We ran DFT (PBEsol) on stannite Cu2ZnSiTe4 and found that its average volume per atom is 26.0 Å³/atom.
When K2Ag2SnSe4 in P2/c is calculated with r2SCAN+rVV10, the ΔE_hull is 0.0 meV atom⁻¹, the cohesive energy per atom is 3.24 eV/atom, the mass per unit volume is 4.89 g/cm³ and the formation energy per atom including spin-orbit coupling is -0.747 eV/atom. Measurements on K2Ag2SnSe4 (monoclinic) find a density of 4.845 g/cm³ (single crystal, from X-ray cell).
We ran DFT (r2SCAN) on PdSi2 in I4/mmm and found that its average volume per atom is 15.0 Å³/atom.
We ran r2SCAN+rVV10 on Au3Se5 in P1 and found that its ħω_p is 0.40 eV, its root-mean-square Fermi velocity is 1.76 ×10⁵ m/s, its λ × ρ0 is 591 ×10⁻¹⁶ Ω m², its ħω_p,min is 0.15 eV, its ωp,max is 0.51 eV and its ρλ along the most favorable axis is 384 ×10⁻¹⁶ Ω m².
We ran hybrid DFT (HSE06) on EuLaZn3In in P3m1 and found that its compression modulus is 41 GPa.
When the junction between In0.125Al0.125Ga0.75As and GaAs, pseudomorphic on GaAs(001) is calculated with HSE06 + spin-orbit coupling, the conduction band step from In0.125Al0.125Ga0.75As to GaAs is 0.034 eV, the valence band step from GaAs to In0.125Al0.125Ga0.75As is -0.009 eV, the computed energy gap of In0.125Al0.125Ga0.75As is 1.280 eV and the computed energy gap of GaAs is 1.304 eV.
When Sc2HfN3 in Immm is calculated with hybrid DFT (HSE06), the computed bandgap is 0.00 eV.
We ran r2SCAN0 on Ba7Sr8Pd(O2)16 in P1 and found that its mass per unit volume is 5.15 g/cm³ and its energy above the convex hull of competing phases is 58 meV atom⁻¹.